Computed values

* Ni<sub>3</sub>W (Pm-3n): r²SCAN-L E<sub>f</sub> -0.04 eV/atom
* ordered Hg<sub>0.75</sub>Zn<sub>0.25</sub>S<sub>0.5</sub>Se<sub>0.5</sub> (P3m1): DFT (r2SCAN) (remark: doubtful) E<sub>f</sub> -0.34 eV/atom